At the PBE+D3(BJ) level, monoclinic Pt1 S2 Se2 Sn1 (Pm) shows a conventional cell volume of 127.1 Å³ and a number of atoms in the cell of 6.
According to rSCAN, rhombohedral C1 Ge1 V2 (R3m) has a conventional cell volume (hexagonal axes, Z = 3) of 140.4 Å³.
At the DFT-r2SCAN level, orthorhombic Ca1 Cd4 Ho1 (Immm) shows a conventional cell volume (Z = 2) of 296.4 Å³ and a volume per atom of 24.70 Å³.
According to DFT-PBEsol, orthorhombic Ag1 Se3 Sr1 Y1 (Cmcm) has a conventional cell volume of 590.8 Å³ and a number of atoms in the cell of 24.
At the MACE-MPA-0 (machine-learned potential) level, HfV3Ru4 (P4/mmm) shows a conventional cell volume (Z = 1) of 115.8 Å³ and a volume per atom of 14.48 Å³.
At the rVV10 level, A15 V₃Pt (Pm3̄n) shows a conventional cell volume (8 atoms) of 113.0 Å³.
At the PBE0 level, TlGeBr2Cl (Cm) shows a conventional cell volume (10 atoms) of 374.8 Å³.
At the PET-OMAD-S (machine-learned potential) level, ZnTe (P63mc) shows a conventional cell volume (20 atoms) of 560.2 Å³.
At the PET-OMat-S (machine-learned potential) level, SnPb3SSe2Te (Pmm2) shows a conventional cell volume of 240.8 Å³ and a number of formula units Z of 1.
At the DFT-r2SCAN level, CsAs2F7 (C2) shows a conventional cell volume (Z = 2) of 395.6 Å³.
According to DFT-PBEsol, tetragonal Cr1 Mo2 Ta3 (P4/mmm) has a conventional cell volume (Z = 1) of 94.11 Å³ and a volume per atom of 15.68 Å³.
According to DFT-r2SCAN, Ti12TaSn3 (Pmmm) has a conventional cell volume of 287.5 Å³, a number of atoms in the cell of 16 and a volume per atom of 17.97 Å³.
At the DFT-r2SCAN level, tetragonal Bi2 Mg1 O4 (P4/ncc) shows a conventional cell volume of 433.7 Å³, a number of atoms in the cell of 28 and a volume per atom of 15.49 Å³.
At the MACE-MPA-0+D3(BJ) (machine-learned potential) level, Al3AsSb2 (P3m1) shows a conventional cell volume (6 atoms) of 159.9 Å³.
At the PET-OMAD-S (machine-learned potential) level, tetragonal Al3 B2 N4 P1 (I4̄m2) shows a conventional cell volume (20 atoms) of 196.1 Å³.
At the PET-OMat-S (machine-learned potential) level, tetragonal Au1 Cu1 Sn1 (I4/mmm) shows a conventional cell volume (Z = 4) of 224.6 Å³.
According to Stillinger-Weber (force field), orthorhombic ordered Cd₀.₂Zn₀.₈Te (Imm2) has a conventional cell volume of 588.6 Å³ and a number of atoms in the cell of 20.
At the DFT-HSE06 level, orthorhombic Co1 Ge1 Ni1 Si1 (Pmc2₁) shows a conventional cell volume of 98.01 Å³, a number of formula units Z of 2 and a volume per atom of 12.25 Å³.
According to r²SCAN+U+rVV10, tetragonal Cr2 F6 V1 (P4₂/mnm) has a conventional cell volume of 232.7 Å³ and a number of formula units Z of 2.
At the DFT-PBEsol level, ZrPd (Cmcm) shows a conventional cell volume (8 atoms) of 148.2 Å³.
At the DFT-r2SCAN level, NaAgCdS2 (P3m1) shows a conventional cell volume of 109.0 Å³ and a number of formula units Z of 1.
At the PBEsol+D3(BJ) level, MgBi2O6 (P42/mnm) shows a conventional cell volume (Z = 2) of 233.2 Å³.
At the DFT-r2SCAN level, triclinic B2 Cl15 Sc10 (P1̄) shows a conventional cell volume of 575.9 Å³ and a number of formula units Z of 1.
At the DFT-r2SCAN level, Nb2InC MAX phase (P63/mmc) shows a conventional cell volume (8 atoms) of 126.5 Å³ and a volume per atom of 15.81 Å³.
At the DFT-r2SCAN level, trigonal tritin tetranitride (P31c) shows a conventional cell volume (Z = 4) of 473.0 Å³.
At the DFT-PBE level, ReMoO5 (Cc) shows a conventional cell volume (Z = 4) of 332.4 Å³ and a volume per atom of 11.87 Å³.
At the DFT-PBE level, gallium monophosphide shows a conventional cell volume (Z = 4) of 170.2 Å³.
According to GFN1-xTB (tight binding), trigonal C1 Ge7 (P3m1) has a conventional cell volume of 172.0 Å³ and a number of atoms in the cell of 8.
According to DFT (LDA), orthorhombic ordered Ga₀.₂₅Al₀.₇₅Sb (Pmm2) has a conventional cell volume (8 atoms) of 217.2 Å³ and a volume per atom of 27.15 Å³.
At the DFT-r2SCAN level, hexagonal As5 P1 Ta6 (P6̄2m) shows a conventional cell volume of 205.2 Å³ and a number of formula units Z of 1.
According to DFT-r2SCAN, tetragonal Cu2 Zn1 Zr5 (I4/mmm) has a conventional cell volume (16 atoms) of 301.3 Å³.
According to MACE-MPA-0 (machine-learned potential), MoRhPt (I4mm) has a conventional cell volume (6 atoms) of 91.18 Å³ and a volume per atom of 15.20 Å³.